formula  space group  system  functional  result
tetraindium tritelluride  Pnnm  (100) surface, In termination above InTe3, from the bulk band edges  HSE06  surface ionization potential (IP) 5.2 eV
stannite CuGaS4Zn2  -  (101) surface  r2SCAN  E_surf 0.6 J m-2